First-principles data

Calculations on hafnium zirconium palladium germanide (Hf3ZrPd4Ge4) in Pm, monoclinic (-0.5% biaxial strain in the (001) plane) with HSE06 yield a calculated band gap of 0.0 eV.
Calculations on lanthanum copper aluminum germanide (LaCuAl4Ge2) in R-3m, rhombohedral with r²SCAN yield an electrons per atom (filled shells, La 5d) of 2.1, a band centre from the Fermi level (filled shells, La 5d) of -2.86 eV, an electrons per atom (filled shells, La 4f) of 0.2, a band centre from the Fermi level (filled shells, La 4f) of -1.90 eV, an electrons per atom (filled shells, Cu 3d) of 9.7 and a band centre from the Fermi level (filled shells, Cu 3d) of -4.64 eV.
With r²SCAN, we obtain for RbBeCmF6 in P21/m, monoclinic a mean Bader basin volume (Rb) of 25.0 Å³, a mean Bader basin volume (Be) of 1.3 Å³, a mean Bader basin volume (Cm) of 16.3 Å³ and a mean Bader basin volume (F) of 14.9 Å³.
With r²SCAN, we obtain for thallium manganese chloride in Pnma, orthorhombic a bulk modulus of 39 GPa.
Calculations on Pmc21 InGaN2(010) [wurtzite (10-10)] on 4H SiC(11-20) with r2SCAN+rVV10 yield a work of separation of 2.75 J/m², a shortest distance across of 1.58 Å and an interface dipole of -0.84 eV.
Calculations on thorium nitride bromide in P4/nmm, tetragonal (at 300 K) with r2SCAN+rVV10 yield a lattice thermal conductivity within one 100 nm grain (a) of 8.6 W/(m K), a lattice thermal conductivity within one 100 nm grain (b) of 8.6 W/(m K) and a lattice thermal conductivity within one 100 nm grain (c) of 1.2 W/(m K).
Calculations on the Mg-Cu-Al compound MgCuAl in Imma, orthorhombic with PBEsol yield a volume of 15 Å³/atom.
Calculations on niobium zinc carbide (Nb4Zn2C) in Fd-3m, cubic with r²SCAN yield an absorption of a small sphere in water (400 to 700 nm) of 12 μm²/μm³ and an absorption of a small sphere in water (700 to 1350 nm) of 4.1 μm²/μm³.
With r²SCAN, we obtain for NaZn(CO3)(OH) in Pc, monoclinic a highest mode slope of -8.8 cm-1/GPa, a highest mode Gruneisen parameter of -0.15, a least Gruneisen parameter of modes from 50 cm-1 of -0.2 and a bulk modulus of 58 GPa.
Calculations on the hexagonal La (0001)/Sc2S3 (001) interface with r2SCAN+rVV10 yield a shortest distance across of 2.74 Å and an interface dipole of -0.89 eV.
With r2SCAN+rVV10, we obtain for the CuTe (001)/Cu2ZnGeS4 (103) interface (remark: this method failed a lab check: work of separation) a work of separation of 0.28 J/m².
With r2SCAN+U, we obtain for barium erbium iron oxide (BaErFe4O7) in C2, monoclinic a mean Bader basin volume (Ba) of 24.0 Å³, a mean Bader basin volume (Er) of 12.7 Å³, a mean Bader basin volume (Fe) of 10.6 Å³ and a mean Bader basin volume (O) of 14.0 Å³.
With r²SCAN, we obtain for the 121Sb Mössbauer resonance in BaGa2Sb2O7 in R32, rhombohedral an isomer shift against InSb (Sb) of -1.74 mm/s, a quadrupole coupling (Sb) of 14.95 mm/s, a field gradient Vzz (Sb) of -34.1 ×10²¹ V/m² and a field gradient's asymmetry (Sb) of 0.00.
Calculations on a (110) slab of aluminum tantalum nitride (AlTa7N8) in Fm-3m, cubic (terminated by half a plane of Ta, with 2 N beneath) with r²SCAN yield a work function of 4.2 eV.
Calculations on amorphous (ZrO2)0.566(La2O3)0.145(Ta2O5)0.113(HfO2)0.176 with r2SCAN with HSE06's shift (remark: a learned potential made the glass) yield a calculated Tauc gap of 5.071 eV and a refractive index at 633 nm of 2.116.
Calculations on CuHg2BS4 in I-4, tetragonal with r²SCAN yield a nearest neighbours (B–S) of 1.94 Å, a nearest neighbours (Cu–S) of 2.29 Å and a nearest neighbours (Hg–S) of 2.55 Å.